Calculated properties

- Cu₄Si₂Ti₃ [#189]: vdW-DF3-opt1 cell volume V 120.6 Å³, number of formula units Z 1, volume per atom 13.40 Å³
- C₁₂H₁₂N₁₀O₁₀S₂Zn [#2]: r²SCAN+rVV10 unit-cell volume (47 atoms) 499.1 Å³
- LaLuNb2O8 [I-4]: SevenNet-0+D3(BJ) (machine-learned potential) unit cell volume 312.0 Å³, number of atoms in the cell 24
- diamond-cubic Ge [Fd-3m]: GFN1-xTB (tight binding) unit cell volume 195.1 Å³, number of atoms in the cell 8
- B4 MgSe: DFT-r2SCAN unit cell volume 104.8 Å³, number of atoms in the cell 4
- BBeF₅ [#19]: DFT-r2SCAN volume of the conventional unit cell 320.9 Å³, number of atoms in the cell 28, volume per atom 11.46 Å³
- Ge₂Re₃Sn [#191]: optB86b-vdW unit cell volume (6 atoms) 109.6 Å³
- C2GeSi7 [Imm2]: rev-vdW-DF2 conventional cell volume 326.1 Å³, number of formula units Z 2, volume per atom 16.31 Å³